compound & symmetry & method & remark & result \\
\hline
Ru & - & WC & - & cell volume V (2 atoms) 26.93 Å³ \\
orthorhombic CsBaICl$_2$ & No. 62 & PBE & - & cell volume V (20 atoms) 845.6 Å³ \\
monoclinic Al$_2$In$_3$P$_3$Sb$_2$ & No. 8 & r2SCAN & - & cell volume V 537.5 Å³; number of formula units Z 2 \\
tetragonal Ta$_2$Pd & No. 129 & MACE-MPA-0 (machine-learned potential) & - & cell volume V 102.3 Å³; number of formula units Z 2; volume per atom 17.04 Å³ \\
monoclinic MgZn$_2$O$_3$ & No. 8 & MACE-MPA-0 (machine-learned potential) & - & cell volume V 295.9 Å³; number of atoms in the cell 24 \\
In2B2As3P & Fmm2 & MACE-MPA-0 (machine-learned potential) & doubtful: it relaxed to a cell whose proportions differ from the given one's by over 8% & cell volume V 644.3 Å³; number of atoms in the cell 32 \\
orthorhombic TiFe$_6$Ga$_6$ & No. 71 & r2SCAN & - & cell volume V 355.9 Å³; number of formula units Z 2; volume per atom 13.69 Å³ \\
orthorhombic Ru$_3$Al$_2$Si$_4$ & No. 63 & r2SCAN & - & cell volume V (Z = 4) 504.0 Å³ \\
trigonal Nb$_7$Si$_2$O$_{11}$ & No. 164 & PBEsol & - & cell volume V 222.0 Å³; number of atoms in the cell 20 \\
monoclinic TeSe$_2$ & No. 5 & rev-vdW-DF2 & - & cell volume V (6 atoms) 164.8 Å³; volume per atom 27.47 Å³ \\
orthorhombic Si$_8$O$_{17}$ & No. 25 & r2SCAN & - & cell volume V (75 atoms) 1687 Å³ \\
PtPd5Ni6 & Pmm2 & MACE-MPA-0 (machine-learned potential) & - & cell volume V (Z = 1) 160.4 Å³; volume per atom 13.37 Å³ \\
orthorhombic CeIrCd$_2$ & No. 63 & r2SCAN & - & cell volume V 349.1 Å³; number of formula units Z 4 \\
triclinic BiB$_3$S$_4$Cl & No. 2 & r2SCAN+rVV10 & - & cell volume V 664.2 Å³; number of formula units Z 4 \\
Nd2Cu2Cd & Immm & PET-OMat-S (machine-learned potential) & - & cell volume V (10 atoms) 227.4 Å³ \\
orthorhombic La$_3$BiO$_7$ & No. 63 & r2SCANh & - & cell volume V 698.7 Å³; number of atoms in the cell 44 \\
rhombohedral Ga$_6$AlP$_3$As$_4$ & No. 160 & PBEsol & - & cell volume V (hexagonal axes, 42 atoms) 906.4 Å³ \\
rhombohedral Ra$_2$CeOsO$_6$ & No. 166 & r2SCAN & - & cell volume V (hexagonal axes, 90 atoms) 1472 Å³ \\
monoclinic SrHI$_3$O$_9$ & No. 14 & rVV10 & - & cell volume V 843.4 Å³; number of formula units Z 4 \\
orthorhombic Na$_2$NiGaF$_7$ & No. 74 & r2SCAN+U & - & cell volume V 538.6 Å³; number of atoms in the cell 44 \\
orthorhombic BaSrPb & No. 62 & HSE06 & - & cell volume V 511.6 Å³; number of formula units Z 4 \\
tetragonal Pt$_3$Pd$_2$ & No. 139 & r2SCAN & - & cell volume V (10 atoms) 151.1 Å³ \\
trigonal In$_3$AlP$_2$Sb$_2$ & No. 156 & r2SCAN & - & cell volume V 230.9 Å³; number of atoms in the cell 8 \\
monoclinic FeRuGa & No. 8 & PBEsol & not the ground state & cell volume V (Z = 8) 303.1 Å³ \\
orthorhombic NdBN & No. 63 & r2SCAN & - & cell volume V (12 atoms) 161.0 Å³ \\
rhombohedral PbLuCuS$_3$ & No. 160 & r2SCAN+rVV10 & - & cell volume V (hexagonal axes) 388.8 Å³; number of formula units Z 3 \\
Li2AgAsSe4 & I-4 & r2SCAN+rVV10 & - & cell volume V 389.3 Å³; number of formula units Z 2; volume per atom 24.33 Å³ \\
tetragonal KLiAgVO$_4$ & No. 82 & HSE06 & - & cell volume V 224.3 Å³; number of atoms in the cell 16; volume per atom 14.02 Å³ \\
monoclinic Li$_2$Al$_2$Se$_3$S & No. 5 & BEEF-vdW & - & cell volume V 363.3 Å³; number of formula units Z 2 \\
monoclinic W$_2$Se$_3$S & No. 8 & PBE+D3(BJ) & - & cell volume V 463.9 Å³; number of formula units Z 4 \\
W4SSe7 & P3m1 & GFN1-xTB (tight binding) & - & cell volume V 223.0 Å³; number of formula units Z 1 \\
LuSe5 & Cmcm & rev-vdW-DF2 & - & cell volume V (24 atoms) 639.5 Å³ \\